First-principles data

[r²SCAN] ZnIn2I4 (space group P21, No. 4): energy of formation = -0.60 eV per atom
[r²SCAN] LuSiCN (space group R-3m, No. 166): energy of formation = -0.84 eV per atom
[r2SCAN+U+rVV10] NbVCl4 (space group P2/c): energy of formation = -1.30 eV per atom
[r2SCAN+rVV10] FrCaI3 (space group Cmcm, No. 63): energy of formation = -1.82 eV per atom
[GGA-PBEsol] LiLaMg2 (space group P4/mmm, No. 123): energy of formation = -0.04 eV per atom
[r²SCAN] Ba2ThSnO6 (space group C2/m, No. 12): energy of formation = -3.06 eV per atom
[GGA-PBE] CsIr (space group Cmcm, No. 63): energy of formation = 0.54 eV per atom
[SevenNet-0 (machine-learned potential)] Y4ZnAs4O (space group P-43m, No. 215): energy of formation = -1.50 eV per atom